According to r2SCAN, the (100) surface of ErPtBi in F-43m (ending in ErBi over Pt) has a work function Φ of 3.2 eV.
According to BEEF-vdW, a (110) film of Zr4FeAg (thickness ≈ 9 Å, Ta substituted for the outermost Zr) has a work function Φ of 3.9 eV.
According to r2SCAN, the (001) surface plane of Fe3Al2Si4 in Cmcm, No. 63 (terminated by half a plane of FeSi2, with Fe beneath) has a work function Φ of 4.7 eV.
At the r2SCAN level, the (10-11) surface plane of SrGa2Sb2 in R-3m, No. 166 shows a work function Φ of 3.6 eV.
At the r2SCAN level, the (101) surface plane of TbAg2Si2 in I4/mmm, No. 139 (Tb-terminated, with Ag beneath) shows a work function Φ of 2.6 eV.
According to r2SCAN, the (110) surface plane of ZrMoN2 in P4/mmm, No. 123 has a work function Φ of 2.9 eV.
At the r2SCAN level, the (100) surface plane of Sc3Cu4Si4 in Immm, No. 71 (Sc3Cu4Si4-terminated, with Sc3Cu4Si4 beneath) shows a work function Φ of 4.3 eV.
At the r2SCAN+rVV10 level, the (201) surface plane of BiTe2 in C2/m, No. 12 (Te-terminated, with Te and 2 Te beneath) shows a work function Φ of 5.5 eV.
At the r2SCAN level, the (310) surface plane of IrHgIn3 in Pm-3m, No. 221 shows a work function Φ of 4.1 eV.
At the r2SCAN level, the (20-1) surface of Mn4As3 in C2/m (ending in Mn over MnAs) shows a work function Φ of 3.8 eV.
At the r2SCAN level, the (100) surface plane of Sc3Fe2Si3 in Cmcm, No. 63 (Sc3Fe2Si3-terminated, with Sc3Fe2Si3 beneath) shows a work function Φ of 4.1 eV.
According to r2SCAN, the (110) surface plane of pyrochlore iridate Y2Ir2O7 (terminated by half a plane of O, with YIrO3 beneath) has a work function Φ of 5.5 eV.